Simulation summary

Crystal	Symmetry	Case	Functional	DFT-LDA atomic volume [Å3/atom]	Formation energy in the local density approximation [eV per atom]
orthorhombic RhMoP	Pnma	compare: mixture	LDA	13.11	-0.706